Crystal  Symmetry  Case  Functional  Phononic part of the thermal conductivity for heat flow along the crystallographic a axis [W m-1 K-1]  LTC along the b-axis [W m-1 K-1]  κ$_L$ along c [W m-1 K-1]
monoclinic Ba(BrO$_3$)$_2$  #15  absolute temperature 300 K  DFT-r2SCAN  1.4  0.83  1.3